Calculated properties

With DFT-HSE06, we obtain for the (100) surface of orthorhombic KCdF3 (space group Pnma) (ending in 2 F over K, from the bulk band edges) a CBM depth below vacuum of 3.3 eV.
Calculations on anti-Ruddlesden-Popper Ba4Bi2O with HSE06 + spin-orbit coupling yield a σ_a/τ (undoped, 300 K) of 0.00016 ×10¹⁸ per Ω m s, a σ_a/τ (undoped, 600 K) of 0.042 ×10¹⁸ per Ω m s, a σ_a/τ (undoped, 900 K) of 0.33 ×10¹⁸ per Ω m s, an undoped electrical conductivity over relaxation time along the c axis at room temperature of 1.5e-05 ×10¹⁸ per Ω m s, an undoped electrical conductivity over relaxation time along the c axis at 600 K of 0.0044 ×10¹⁸ per Ω m s and an undoped electrical conductivity over relaxation time along the c axis at 900 K of 0.040 ×10¹⁸ per Ω m s.
With DFT-r2SCAN, we obtain for Y11In6Ge4 (space group I4/mmm) a shear elastic modulus of 44.9 GPa, a modulus of elasticity of 111 GPa, a Poisson ratio (ν) of 0.23, a D_calc of 6.02 g/cm^3, a B of 69.5 GPa and an A_U of 0.04.
Calculations on Fe3Co (space group Cmme) with DFT-r2SCAN yield a reflectance trough wavelength of 390 nm and a R at the reflectance dip of 49 %.
With DFT-r2SCAN, we obtain for M'-YTaO4(010) surface (space group P2/c) a surface energy of 0.8 J m⁻².
With DFT-r2SCAN, we obtain for Sc2Pd3Cu (space group P-3m1) a volume-normalized absorption cross section of a small nanosphere in water (400–700 nm) of 23 μm²/μm³ and a volume-normalized absorption cross section of a small nanosphere in water (700–1350 nm) of 7.7 μm²/μm³.
Calculations on Zn3SnF8 (space group Cm) with r²SCAN shifted to the HSE06 gap yield a principal refractive index at 589 nm (axis inclined 10° to c) of 1.55, a b-axis refractive index at 589 nm of 1.57 and a real part of the refractive index at 589 nm with the electric field 18° off the a axis of 1.59.
With the study of adsorption in HSE06 (starting from r²SCAN's structures), we obtain for MnN(11-20) surface (space group R3m) (slab: large) a HSE06 adsorption energy of H of -1.31 eV.
With mBJ, we obtain for MgHg3S4 (space group I-42m) a harmonic average of the effective mass of holes over crystal directions of 0.467 m_e.
With r²SCAN+U, we obtain for RbCr(C2O4)2·2H2O (space group C2/m) an effective density of states for holes at room temperature of 4.2e+20 cm⁻³, a separation of the two highest valence bands in the VBM spin channel of 0.17 eV and a depth of the opposite-spin valence-band top below the VBM of 0.28 eV.
Calculations on the Zr-Nb pair (Zr_Hf–Nb_Hf) in monoclinic HfO2 (space group P2_1/c) with DFT-HSE06 (remark: shallow levels aren't counted) yield a highest charge state in which the defect is stable of 1 e and a lowest stable charge state q_min of -1 e.
Calculations on ZrNi2Zn (space group Fm-3m) with DFT-r2SCAN yield an elastic constant C11 of 200 GPa, an elastic constant C12 of 141 GPa and an elastic constant C44 of 57.7 GPa.